Computed values

Formula  Symmetry  Theory  Stiffness coefficient c<sub>46</sub> [GPa]
RbCrI<sub>3</sub>  C2/c, no. 15  r2SCAN+U+rVV10  -1.6